{"formula": "double perovskite Ba2MoO6Zn", "xc": "r2SCAN meta-GGA", "vibrational entropy (50 K) [J/(mol K)]": 19, "vibrational entropy (100 K) [J/(mol K)]": 69, "vibrational entropy (200 K) [J/(mol K)]": 164, "vibrational entropy (298 K) [J/(mol K)]": 240, "vibrational entropy (600 K) [J/(mol K)]": 395, "vibrational entropy (1000 K) [J/(mol K)]": 518}
{"formula": "GaAlPBi", "sg": "P-4m2", "xc": "PET-OMAD-S (machine-learned potential)", "lowest optical phonon at the zone centre (negative if imaginary) [cm⁻¹]": 35.44, "mean linear thermal expansion coefficient at 300 K [10⁻⁶/K]": 7.882, "mean Grüneisen parameter at 300 K": 0.886, "heat capacity at constant pressure at 300 K [J/(mol K)]": 91.80, "entropy at 298.15 K [J/(mol K)]": 136.00}
{"formula": "LaPd2Zr", "sg": "P4/mmm", "xc": "r2SCAN meta-GGA", "energy above hull [meV/atom]": 84, "cohesive energy [eV/atom]": 5.13, "states at Fermi level [per eV per atom]": 0.84, "unenhanced Sommerfeld coefficient [mJ/(mol K²)]": 7.96, "density [g/cm³]": 8.54}
{"formula": "PdY2", "sg": "I4/mmm", "xc": "r2SCAN meta-GGA", "energy above hull [meV/atom]": 66, "cohesive energy [eV/atom]": 4.67, "states at Fermi level [per eV per atom]": 0.65, "unenhanced Sommerfeld coefficient [mJ/(mol K²)]": 4.59, "density [g/cm³]": 6.23}
{"formula": "IrPd", "sg": "P-6m2", "xc": "r2SCAN meta-GGA", "lowest optical phonon at the zone centre (negative if imaginary) [cm⁻¹]": 104.3, "mean linear thermal expansion coefficient at 300 K [10⁻⁶/K]": 9.612, "thermal expansion coefficient across the c axis at 300 K [10⁻⁶/K]": 6.545, "thermal expansion coefficient along the c axis at 300 K [10⁻⁶/K]": 15.75, "mean Grüneisen parameter at 300 K": 2.781, "heat capacity at constant pressure at 300 K [J/(mol K)]": 51.54}
{"formula": "Ca2Zn4InGe3", "sg": "P-4m2", "xc": "r2SCAN meta-GGA", "energy above hull [meV/atom]": 19, "cohesive energy [eV/atom]": 2.78, "states at Fermi level [per eV per atom]": 0.20, "unenhanced Sommerfeld coefficient [mJ/(mol K²)]": 4.6, "density [g/cm³]": 5.64}
{"formula": "C2CaCoFe", "sg": "I-4m2", "xc": "r2SCAN meta-GGA", "energy above hull [meV/atom]": 213, "cohesive energy [eV/atom]": 5.35, "states at Fermi level [per eV per atom]": 0.40, "unenhanced Sommerfeld coefficient [mJ/(mol K²)]": 4.75, "density [g/cm³]": 5.17}
{"formula": "CGaSc3", "sg": "Pm-3m", "xc": "first-order quasi-harmonic phonons in HSE06 (with r²SCAN's k-mesh correction)", "mean linear thermal expansion at 300 K by HSE06 [10⁻⁶/K]": 7.7, "mean linear thermal expansion from 300 to 1000 K by HSE06 [10⁻⁶/K]": 8.6, "mean Grüneisen parameter at 300 K by HSE06": 1.25, "thermal pressure coefficient at 300 K by HSE06 [MPa/K]": 2.47, "Reuss bulk modulus at 300 K by HSE06 [GPa]": 105.7, "heat capacity at constant pressure at 300 K by HSE06 [J/(mol K)]": 108.0}